| Formula | Space group | Case | Method | Result |
|---|---|---|---|---|
| cubic Ir-Ga-Sn compound IrGaSn | F-43m | - | DFT (PBEsol) | volume per atom 19.1 Å3/atom |
| TiMoN2 | P-6m2 | - | SevenNet-l3i5 (machine-learned potential) | enthalpy of formation -0.98 eV per atom |
| rhombohedral ScZrP2 (scandium zirconium phosphide) | R-3m | - | r2SCAN meta-GGA | magnetic moment per atom 0.00 μB per atom |
| rhombohedral GeC | R-3m | -1.2% (0001) biaxial strain | HSE06@PBE | calculated lowest direct bandgap 2.954 eV |